Simulation summary

BaSm₂PtO₅ (P4/mbm), zirconium on the samarium site (Zr(Sm)) | r²SCAN with HSE06 band edges (remark: 4f levels left out) | charge-state transition level (1+/0) referenced to the VBM 2.62 eV | donor ionization energy (1+/0) 1.28 eV
zinc blende SiGe, phosphorus-phosphorus pair (P(Ge)–P(Ge)), compositionally ordered alloy | DFT-r2SCAN (remark: P_Ge–P_Ge(0) can rearrange into a lower defect; P_Ge–P_Ge can rearrange into a lower defect) | charge-state transition level (1+/0) referenced to the VBM 0.83 eV
Sr₂InTaO₆ (C2/m), cobalt on the tantalum site (Co(Ta)) | DFT-HSE06 | charge-state transition level (3+/0) referenced to the VBM 0.80 eV | charge-state transition level (3+/0) under the CBM 4.92 eV | acceptor ionization energy (0/1-) 1.11 eV | charge-state transition level (0/1-) under the CBM 4.61 eV | charge-state transition level (1-/2-) referenced to the VBM 2.04 eV | charge-state transition level (1-/2-) under the CBM 3.68 eV
Ta₃O₆N (Cm), missing nitrogen atom (v(N)), 2a (0.94, 0, 0.79) | DFT-HSE06 (remark: further charges may be stable; By its imaginary polar vibration the perfect crystal would distort at 0 K, and these numbers are for the undistorted form) | charge-state transition level (3+/2+) referenced to the VBM 2.59 eV | charge-state transition level (3+/2+) under the CBM 0.74 eV | charge-state transition level (2+/1+) referenced to the VBM 2.79 eV | charge-state transition level (2+/1+) under the CBM 0.54 eV